Calculated properties

Q: What does DFT-r2SCAN give for monoclinic Hf<sub>2</sub>ScCa<sub>3</sub>P<sub>6</sub> [C2/m]?
A: The average interband ε₂ between 800 and 2500 nm is 9.9.

Q: What does DFT-PBEsol give for trigonal Ga<sub>2</sub>In<sub>2</sub>NSb<sub>3</sub> [P3m1]?
A: The Debye temperature (elastic) is 224.0 K.

Task: estimate the DFT-r2SCAN result for tetragonal GaIn<sub>3</sub>Ag<sub>4</sub>Sr<sub>2</sub> [P-4m2].
Answer: D(E<sub>F</sub>) 0.50 per eV per atom

Task: estimate the SOGGA11 result for trigonal ThNa<sub>2</sub>Sb<sub>2</sub> [P-3m1].
Answer: electron effective mass m* 0.43 mₑ

Task: estimate the r²SCAN with HSE06 band edges result for a beryllium-on-aluminum substitution in orthorhombic AlAgO<sub>2</sub> (in equilibrium with the host's decomposition products) (remark: further charges may be stable).
Answer: formation energy with the Fermi level at midgap 1.25 eV

Task: estimate the diffusion Monte Carlo on cohesion (with LDA's fixed nodes, against r²SCAN) result for monoclinic MgCa<sub>2</sub>Li<sub>4</sub>Si<sub>2</sub>N<sub>6</sub> [C2/m].
Answer: cohesive energy correction ΔE<sub>coh</sub> from diffusion quantum Monte Carlo -0.04 eV per atom

Q: What does DFT-r2SCAN give for rhombohedral VNp<sub>3</sub>Li<sub>4</sub>Se<sub>8</sub> [R-3m]?
A: The band center ε_4p − E<sub>F</sub> of occupied Se states is -2.85 eV.

Task: estimate the DFT-r2SCAN result for the (221) face of cubic Rh<sub>3</sub>Mn [Pm-3m].
Answer: specific surface energy 2.2 J m⁻²

Q: What does DFT-r2SCAN give for rhombohedral Pd<sub>3</sub>Te<sub>2</sub> [R32]?
A: The ω<sub>p</sub> is 3.69 eV, the square root of the mean-square Fermi velocity is 5.78 ×10⁵ m/s, the ρλ is 22.4 ×10⁻¹⁶ Ω m², the smallest intraband plasma frequency is 3.63 eV, the largest principal value of ω<sub>p</sub> is 3.80 eV and the resistivity–mean free path product along the best axis is 21.8 ×10⁻¹⁶ Ω m².

Q: What does r²SCAN+rVV10 give for cubic ordered AlSb<sub>0.25</sub>As<sub>0.75</sub> [P-43m] (evaluated at temperature T = 600 K)?
A: The 100 × F<sub>cubic</sub>/F<sub>harmonic</sub> at classical thermal displacements is 24, the percentage share of four-phonon interactions in the scattering of heat-conducting phonons is 27 and the 100 × κ<sub>C</sub>/(κ<sub>P</sub> + κ<sub>C</sub>) is 1.

Q: What does r²SCAN+rVV10 give for rhombohedral RhNiBa<sub>2</sub> [R3m]?
A: The intensity reflection coefficient at 450 nm is 47 %, the intensity reflection coefficient at 550 nm is 45 %, the intensity reflection coefficient at 633 nm is 42 % and the intensity reflection coefficient at 650 nm is 43 %.

Q: What does DFT-r2SCAN give for orthorhombic Ir<sub>5</sub>La<sub>2</sub>B<sub>4</sub> [Fmmm] (remark: metallic, and in good metals electrons carry most of the heat)?
A: The B/G is 1.82, the v<sub>l</sub> is 5.32 km/s, the transverse sound velocity is 2.99 km/s, the average speed of sound is 3.33 km/s, the Debye temperature T<sub>D</sub> is 407 K and the theoretical minimum κ<sub>L</sub> is 1.1 W/(m K).

Task: estimate the GLLB-SC result for Bi2Ga4O9 [Pbam].
Answer: computed GLLB-SC direct–fundamental gap difference 0.04 eV

Q: What does HSE06+SOC give for electrons in CaAg2SiTe4 [I-42m]?
A: The Seebeck coefficient α for a doping density of 1e+18/cm³ at 900 K is -647 μV/K, the Seebeck coefficient α for a doping density of 1e+19/cm³ at 900 K is -450 μV/K, the Seebeck coefficient α for a doping density of 1e+20/cm³ at 900 K is -263 μV/K and the Seebeck coefficient α for a doping density of 1e+21/cm³ at 900 K is -107 μV/K.

Task: estimate the r²SCAN+rVV10 result for monolayer SnS2 on Mo(100) (remark: the sheet didn't stay whole).
Answer: unrelaxed work of separation W<sub>sep</sub> 7.917 J m⁻², sheet-to-surface distance 1.306 angstrom, WF of the contact 3.893 eV and vacuum level (VL) shift due to the added sheet 1.750 eV

Q: What does DFT-r2SCAN give for the ruthenium dioxide/zinc sulfide (110) contact?
A: The interfacial energy γ is 0.116 J m⁻².

Task: estimate the HSE06+SOC result for Hg0.6875Cd0.3125Se/Hg0.25Cd0.75Se on CdS0.25Se0.75(001).
Answer: conduction band lineup (Hg<sub>0.25</sub>Cd<sub>0.75</sub>Se measured from Hg<sub>0.6875</sub>Cd<sub>0.3125</sub>Se) 0.498 eV, valence band lineup (Hg<sub>0.6875</sub>Cd<sub>0.3125</sub>Se measured from Hg<sub>0.25</sub>Cd<sub>0.75</sub>Se) 0.236 eV, computed energy gap of Hg<sub>0.6875</sub>Cd<sub>0.3125</sub>Se 0.166 eV and computed energy gap of Hg<sub>0.25</sub>Cd<sub>0.75</sub>Se 0.901 eV

Q: What does r²SCAN+rVV10 give for Fr2La6N2Te7 [C2/m]?
A: The average QTAIM atomic volume of Fr is 47.3 Å³, the average QTAIM atomic volume of La is 23.3 Å³, the average QTAIM atomic volume of N is 17.2 Å³ and the average QTAIM atomic volume of Te is 52.9 Å³.

Q: What does r²SCAN+U+rVV10 give for monoclinic C<sub>4</sub>H<sub>14</sub>N<sub>2</sub>O<sub>10</sub>Te<sub>2</sub>V<sub>2</sub> [P2<sub>1</sub>/c]?
A: The valence band DOS mass is 4.7 mₑ, the valence band effective density of states N<sub>v</sub> at room temperature is 2.6e+20 cm^-3 and the VB1–VB2 splitting is 0.02 eV.

Task: estimate the DFT-r2SCAN result for Ca3TlN [Pm-3m].
Answer: CIE 1976 lightness 58, color coordinate a* -4, CIELAB b* 17 and chroma (C*<sub>ab</sub>) 18

Task: estimate the SevenNet-0 (machine-learned potential) result for rhombohedral ZnHg<sub>3</sub>STe<sub>3</sub> [R3m] (remark: without LO-TO splitting).
Answer: maximum zone-center phonon frequency (no LO-TO splitting) 255 cm-1

Task: estimate the r²SCAN+rVV10 result for C12H14Cl4CuF2N2 [P21/c].
Answer: modulus of the copper nuclear quadrupole coupling e²Qq/h 56.2 MHz, maximum copper nuclear quadrupole resonance (NQR) frequency 28.1 MHz, principal EFG component V<sub>zz</sub> at the F site 27.4 ×10²¹ V/m² and F-site field-gradient asymmetry parameter 0.18

Q: What does DFT-r2SCAN give for Y5Ru4Pd [P4/mmm] (remark: metallic, and in good metals electrons carry most of the heat)?
A: The B/G is 2.40, the v<sub>l</sub> is 4.72 km/s, the transverse sound velocity is 2.44 km/s, the average speed of sound is 2.73 km/s, the Debye temperature T<sub>D</sub> is 300 K and the theoretical minimum κ<sub>L</sub> is 0.73 W/(m K).

Q: What does DFT-HSE06 give for triclinic VTiNaTe<sub>4</sub> [P1]?
A: The computed VBM–CBM gap is 0.0 eV.